With r2SCAN meta-GGA, we obtain for trigonal NaLaCdF6 in P3 a shortest Na–F distance of 2.29 angstrom, a shortest Cd–F distance of 2.30 angstrom and a shortest La–F distance of 2.40 angstrom.
With r2SCAN meta-GGA, we obtain for MgRuCuGa in Pmmm a shortest Mg–Cu distance of 2.60 angstrom and a shortest Ru–Ga distance of 2.60 angstrom.
Calculations on rhombohedral Rb3VO3S in R3c with r²SCAN+rVV10 yield a shortest V–O distance of 1.69 angstrom, a shortest V–S distance of 2.25 angstrom and a shortest Rb–O distance of 2.81 angstrom.
With r²SCAN+rVV10, we obtain for triclinic C15H15F2NO3 in P-1 a shortest C–H distance of 1.08 angstrom, a shortest C–O distance of 1.21 angstrom, a d_NN(C–C) of 1.33 angstrom, a shortest C–F distance of 1.35 angstrom and a shortest C–N distance of 1.37 angstrom.
Calculations on tetragonal Sr2La4P3O2 in I4/mmm with r²SCAN+rVV10 yield a shortest La–O distance of 2.44 angstrom, a shortest Sr–O distance of 2.44 angstrom, a shortest La–P distance of 3.05 angstrom and a shortest Sr–P distance of 3.10 angstrom.
Calculations on orthorhombic La3Ni2Ag2Si4 in Immm with r2SCAN meta-GGA yield a shortest Ni–Si distance of 2.35 angstrom, a d_NN(Si–Si) of 2.38 angstrom, a shortest Ag–Si distance of 2.51 angstrom, a shortest La–Ni distance of 3.13 angstrom and a shortest La–Si distance of 3.23 angstrom.
Calculations on tetragonal Nb2Rh2InBi in I-42d with r2SCAN meta-GGA yield a shortest Nb–Rh distance of 2.66 angstrom, a shortest Rh–In distance of 2.69 angstrom and a shortest Rh–Bi distance of 2.70 angstrom.
With r2SCAN meta-GGA, we obtain for triclinic NaTl2CuF8 in P-1 a shortest Cu–F distance of 1.87 angstrom, a shortest Na–F distance of 2.21 angstrom and a shortest Tl–F distance of 2.25 angstrom.